First-principles data

Calculations on Ti₃MoC₄ (space group I4/mmm, no. 139) with PET-MAD-S 1.6 (machine-learned potential) yield a min. optical phonon freq. at Γ (imag. as negative) of 178.5 cm⁻¹.
With r2SCAN meta-GGA, we obtain for SnGe₅Se₁₂ (space group C2, no. 5) an average volume per atom of 31 Å³/atom.
With SOGGA, we obtain for Ba₂CN₂BrI (space group Cm, no. 8) (at 3 GPa) a min. optical phonon freq. at Γ (imag. as negative) of 60.26 cm⁻¹, an ε∞ (isotropic average) of 3.999 and a directionally averaged long-wavelength refractive index of 2.000.
With HSE06 hybrid DFT, we obtain for the (N(O)–N(O)) defect complex in cubic yttrium oxide (space group Ia3̄, no. 206) a triple donor level (3+/2+) above Ev of 1.65 eV, a triple donor level (3+/2+) below Ec of 4.01 eV, a double donor level (2+/+) above Ev of 3.04 eV, a double donor level (2+/+) below Ec of 2.62 eV, a transition level (+/2-) above Ev of 3.24 eV and a transition level (+/2-) below Ec of 2.42 eV.
Calculations on Ga6NP4As (space group P3m1) with GFN1-xTB (tight binding) yield an average volume per atom of 21 Å³/atom.
With r2SCAN+rVV10 with HSE06 band edges, we obtain for Ni on Hg's site in cinnabar (HgS) (space group P3221) an emission linewidth at 300 K for hole capture by the -1 charge state of 0.32 eV.
With TASK, we obtain for Mg7S5Se2 (space group R-3m) (-1.6% biaxial strain in the (0001) plane) a theoretical direct band gap of 5.005 eV.
With HSE06 + spin-orbit coupling, we obtain for electrons in the conduction band of TaInO₃ (space group C2/m, no. 12) a Seebeck coefficient (1e+18 cm⁻³ doping, 900 K) of -655 μV/K, a Seebeck coefficient (1e+19 cm⁻³ doping, 900 K) of -457 μV/K, a Seebeck coefficient (1e+20 cm⁻³ doping, 900 K) of -266 μV/K and a Seebeck coefficient (1e+21 cm⁻³ doping, 900 K) of -107 μV/K.
Calculations on MnDy₂BaO₅ (space group Pnma, no. 62) with HSE06 hybrid DFT (remark: 4f moments left out) yield a maximum absolute local magnetic moment on Mn (atomic-sphere integration) of 3.96 Bohr magnetons.
With r2SCAN meta-GGA, we obtain for Ni₇Gd₃B₂ (space group P6₃/mmc, no. 194) an average volume per atom of 13 Å³/atom.
Calculations on GaRbPo₂ (space group I4/mcm, no. 140) with HSE06 hybrid DFT yield a theoretical lowest direct bandgap of 1.38 eV, a theoretical E_gap with SO coupling of 0.36 eV and a theoretical minimum direct band gap with spin-orbit coupling of 1.16 eV.
With r2SCAN meta-GGA, we obtain for Al₂Zn₄Ca₃ (space group C2/m, no. 12) a n(Zn 3d) per atom summed over filled states of 10, a mean energy of the filled zinc 3d states measured from the Fermi level of -7.30 eV, a n(Al 3p) per atom summed over filled states of 3.4 and a mean energy of the filled aluminum 3p states measured from the Fermi level of -1.92 eV.
Calculations on In₁₅Co₂Eu₃ (space group P4/mbm, no. 127) with r2SCAN meta-GGA yield a main component Vzz of the EFG tensor at Co of -1.43 ×10²¹ V/m², an electric field gradient asymmetry η at the cobalt nucleus of 0.17, a Co quadrupolar coupling magnitude of 14.5 MHz and a highest Co NQR frequency of 3.10 MHz.
Calculations on Ca2ScIr4Ge3 (space group P-4m2) with r2SCAN meta-GGA yield an average Bader volume of Ca of 13.2 Å3, an average Bader volume of Sc of 10.6 Å3, an average Bader volume of Ir of 24.8 Å3 and an average Bader volume of Ge of 16.4 Å3.
With r2SCAN+rVV10, we obtain for aluminum(111)/zinc aluminate (001) (remark: this method failed its lab check) a work of separation of 1.01 J/m2, a work of adhesion (lesser of the work of separation and twice the metal surface energy) of 1.01 J/m2 and a contact angle θ of 91 °.
Calculations on AlAg₂GeSe₄ (space group I4̄, no. 82) with r2SCAN+rVV10 yield a main component Vzz of the EFG tensor at Al of 0.23 ×10²¹ V/m², an electric field gradient asymmetry η at the aluminum nucleus of 0.00, an Al quadrupolar coupling magnitude of 0.802 MHz, a highest Al NQR frequency of 0.241 MHz, a main component Vzz of the EFG tensor at Ge of -0.53 ×10²¹ V/m² and an electric field gradient asymmetry η at the germanium nucleus of 0.00.